DFT results

monoclinic La6CN2 [C2/m] was studied in r²SCAN+rVV10, where its layer height h from lowest to highest nucleus equals 2.89 angstrom, its bulk layer spacing d equals 6.67 angstrom and its shortest interlayer contact equals 4.08 angstrom. orthorhombic HfNBr [Pmmn] was studied in r²SCAN+rVV10, where its layer height h from lowest to highest nucleus equals 5.87 angstrom, its strain ε of the layer when freed from the bulk equals 0.0 %, its bulk layer spacing d equals 8.64 angstrom and its shortest interlayer contact equals 3.88 angstrom. Within r²SCAN+rVV10, C14H12CoF2O6 [P21/c] is found to have a layer height h from lowest to highest nucleus of 14.32 angstrom, a bulk layer spacing d of 14.46 angstrom and a shortest interlayer contact of 2.39 angstrom. Within r²SCAN+rVV10, monoclinic Ti2TeSe3 [C2/m] is found to have a layer height h from lowest to highest nucleus of 3.67 angstrom, a bulk layer spacing d of 6.32 angstrom and a shortest interlayer contact of 3.69 angstrom. rhombohedral CuSbSe2 [R3m] was studied in r²SCAN+rVV10, where its layer height h from lowest to highest nucleus equals 4.05 angstrom, its strain ε of the layer when freed from the bulk equals -0.4 %, its bulk layer spacing d equals 6.92 angstrom and its shortest interlayer contact equals 3.66 angstrom. CrSnSe4 [C2/m] was studied in r²SCAN+rVV10, where its layer height h from lowest to highest nucleus equals 3.17 angstrom, its bulk layer spacing d equals 5.85 angstrom and its shortest interlayer contact equals 3.60 angstrom. Within r²SCAN+rVV10, tetragonal TaBa2O4 [I4/mmm] is found to have a layer height h from lowest to highest nucleus of 4.24 angstrom, a strain ε of the layer when freed from the bulk of 0.9 %, a bulk layer spacing d of 9.47 angstrom and a shortest interlayer contact of 5.26 angstrom.